Simulation summary

Compound; Symmetry; Theory; Cell volume [Å³]; Number of formula units Z
CoSi2Bi; #71; r2SCAN+rVV10; 618.6; 8